Calculations on InZnH$_{3}$ (Pm$\bar{3}$m, #221) with r²SCAN yield a volume of the unit cell of 56.23 Å³, a number of atoms in the cell of 5 and a volume per atom of 11.25 Å³.

Calculations on Al$_{5}$N$_{2}$PAs$_{2}$ (R3m, #160) with r²SCAN yield a volume of the unit cell (hexagonal axes) of 508.9 Å³ and a number of formula units Z of 3.

With HSE06, we obtain for monoclinic Mg6Sn10IrSbO30 (Cm) a unit cell volume of 1232 Å³ and a number of formula units Z of 2.

With r²SCAN+rVV10, we obtain for Ba$_{2}$AuO$_{2}$Br (Immm, #71) a unit cell volume (12 atoms) of 283.9 Å³.

With SevenNet-l3i5 (machine-learned potential), we obtain for ZnInGa (P$\bar{1}$, #2) a unit-cell volume (6 atoms) of 123.9 Å³.

With r²SCAN+rVV10, we obtain for rock-salt InN (Fm-3m) a unit cell volume (Z = 4) of 100.6 Å³.

With PET-OMat-S (machine-learned potential), we obtain for GaBP$_{2}$ (R3m, #160) a conventional cell volume (hexagonal axes) of 192.7 Å³, a number of atoms in the cell of 12 and a volume per atom of 16.06 Å³.

Calculations on TaNb$_{2}$HfC$_{4}$ (P3m1, #156) with rev-vdW-DF2 yield a unit-cell volume of 107.9 Å³ and a number of formula units Z of 1.

With r²SCAN+D3(BJ), we obtain for ZrSn4S10 (C2/m) a unit cell volume of 691.8 Å³ and a number of atoms in the cell of 30.

Calculations on Tl$_{2}$Ce$_{2}$NpS$_{6}$ (C2/m, #12) with r²SCAN+rVV10 yield a volume of the conventional unit cell (22 atoms) of 651.9 Å³ and a volume per atom of 29.63 Å³.

Calculations on SiO(SO$_{3}$) (P2$_{1}$/c, #14) with r²SCAN yield a unit cell volume of 344.4 Å³ and a number of formula units Z of 4.

Calculations on CdMg$_{3}$S$_{4}$ (P3m1, #156) with PET-OMat-S (machine-learned potential) yield a cell volume V of 190.8 Å³ and a number of formula units Z of 1.